r2SCAN gives the (111) monoclinic Mg15WSi16O48 surface [No. 8] (remark: may be polar) a surface energy of 0.96 J/m2. r2SCAN+rVV10 predicts that the (011) orthorhombic K2PdS2 surface [No. 71] has a surface energy of 0.43 J/m2. r2SCAN gives the (01-11) surface of Sc3Cu2Ga [P-3m1] a surface energy of 1.45 J/m2. r2SCAN+rVV10 gives the (11-20) trigonal ordered MoSe0.5S1.5 surface [No. 156] a surface energy of 2.04 J/m2. r2SCAN gives the (213) tetragonal BaRuO4 surface [No. 88] a surface energy of 0.47 J/m2. r2SCAN gives the (100) triclinic Zn2FeV3O11 surface [No. 2] a surface energy of 0.59 J/m2. r2SCAN gives the (010) surface of CeTeO5 [C2/c] a surface energy of 0.90 J/m2. r2SCAN gives the (10-11) hexagonal DyMn6GaGe5 surface [No. 187] a surface energy of 1.26 J/m2. r2SCAN predicts that the (110) cubic Ba2HfSnO6 surface [No. 225] (a half-occupied layer of O termination above Ba2HfSnO2) has a surface energy of 1.51 J/m2. PET-MAD-S 1.6 (machine-learned potential) predicts that the (111) AuCu3-type YTl3 surface [No. 221] (10.8 Å film) has a surface energy of 0.70 J/m2. r2SCAN predicts that the (2-1-11) trigonal SrBi2O6 surface [No. 162] has a surface energy of 0.82 J/m2. HSE06 gives the (100) surface of Mo5Ag [P2/m] (10.7 Å film) (remark: doubtful: it includes the strain energy of another functional's geometry) a surface energy of 2.91 J/m2. r2SCAN gives the (111) cubic Ga8GeAs6Te surface [No. 216] (remark: may be polar) a surface energy of 0.83 J/m2. BEEF-vdW predicts that the (100) monoclinic Ru2Rh3Pt4 surface [No. 12] (21.8 Å film) (remark: doubtful: it includes the strain energy of another functional's geometry) has a surface energy of 2.60 J/m2. LDA gives the (110) surface of Rh2Cu5 [C2/c] (8.3 Å film) (remark: doubtful: it includes the strain energy of another functional's geometry) a surface energy of 2.68 J/m2. r2SCAN+rVV10 gives the (100) surface of LiGa2SbSe2 [I-4m2] a surface energy of 0.59 J/m2. LDA gives the (001) monoclinic TiVSi4 surface [No. 12] (21.2 Å film) (remark: doubtful: it includes the strain energy of another functional's geometry) a surface energy of 1.66 J/m2. r2SCAN predicts that the (011) face of monoclinic strontium orthogermanate (Sr2GeO4) [No. 14] (O termination above O, O and Ge) has a surface energy of 0.94 J/m2. r2SCAN predicts that the (10-13) trigonal SnGe2 surface [No. 164] has a surface energy of 0.89 J/m2. r2SCAN predicts that the (21-2) face of lithiotantite (LiTa3O8) has a surface energy of 1.15 J/m2. r2SCAN gives the (011) surface of La3Ni3Si7 [Amm2] (no spin) a surface energy of 1.37 J/m2. r2SCAN gives the (100) surface of CaPdBN [P4/nmm] (ending in CaPdBN over CaPdBN) a surface energy of 1.33 J/m2. r2SCAN predicts that the (112) tetragonal Ba3AlO5 surface [No. 140] has a surface energy of 0.71 J/m2. r2SCAN+rVV10 gives the (010) surface of AgMgGaSe3 [Cm] a surface energy of 0.45 J/m2. r2SCAN gives the (010) surface of ZrSn2 [Fddd] (ending in Sn over Zr) a surface energy of 1.11 J/m2. r2SCAN+rVV10 gives the (013) orthorhombic KIn3Cl6 surface [No. 26] (remark: perhaps lowered by a distortion) a surface energy of 0.11 J/m2. r2SCAN gives the (02-21) surface of Hf2TiNi9 [R-3m] (no spin) a surface energy of 2.45 J/m2. r2SCAN+rVV10 predicts that the (102) face of orthorhombic barium zincate (BaZnO2) [No. 61] has a surface energy of 0.84 J/m2. HSE06 gives the (100) surface of CeFe2P2 [I4/mmm] (7.6 Å film) (remark: doubtful: it includes the strain energy of another functional's geometry) a surface energy of 2.22 J/m2. r2SCAN predicts that the (11-23) surface of Li2HfTeO6 [R3] has a surface energy of 1.54 J/m2. r2SCAN+rVV10 gives the (213) surface of ZnIn2SnSb4 [I-42m] (remark: may be polar) a surface energy of 0.71 J/m2. r2SCAN gives the (01-15) rhombohedral Li2MgNi3O8 surface [No. 166] (no spin) (remark: may be polar) a surface energy of 1.50 J/m2.